Calculated properties

| compound | space group | system | method | remark | result |
|---|---|---|---|---|---|
| BaCa3Se4 | P4/mmm | neutral Ca vacancy (site 2 of 2), 32-atom cell | r2SCAN meta-GGA | doubtful: the moment doesn't fit the electron count, so bands are partly filled on this k-mesh | total spin moment per cell 1.482 Bohr magnetons; maximum site-projected spin moment 0.270 Bohr magnetons |
| Rb4KI5 | Immm | neutral I vacancy (site 1 of 3), 30-atom cell | r2SCAN meta-GGA | - | total spin moment per cell 1 Bohr magnetons; maximum site-projected spin moment 0.025 Bohr magnetons |
| Mn2Ge | P63/mmc | As substitutional on Mn (11-fold site), 1 of 24 replaced | r2SCAN meta-GGA | doubtful | total spin moment per cell 74.04 Bohr magnetons |
| NbNi2 | Fd-3m | Ti substitutional on Nb, 1 of 8 replaced | r2SCAN meta-GGA | doubtful | total spin moment per cell 11.25 Bohr magnetons; maximum site-projected spin moment 0.697 Bohr magnetons |